amorphous Si oxynitride with 32% N | r2SCAN+rVV10 (remark: a learned potential made the glass) | phonon entropy at 300 K: 1.46 k_B per atom | ZPE: 107 meV/atom
amorphous arsenic-antimony-tellurium-selenium (10 at.% As, 20 at.% Sb, 17 at.% Te and 53 at.% Se) | r2SCAN+rVV10 (remark: a learned potential made the glass) | phonon entropy at 300 K: 5.48 k_B per atom | ZPE: 21.8 meV/atom
amorphous germanium-antimony-sulfur (23 at.% Ge, 38 at.% Sb and 39 at.% S) | r2SCAN+rVV10 (remark: a learned potential made the glass) | phonon entropy at 300 K: 4.57 k_B per atom | ZPE: 30.3 meV/atom
amorphous calcium-magnesium (55 at.% Ca and 45 at.% Mg) | r2SCAN (remark: a learned potential made the glass) | phonon entropy at 300 K: 4.65 k_B per atom | ZPE: 25.1 meV/atom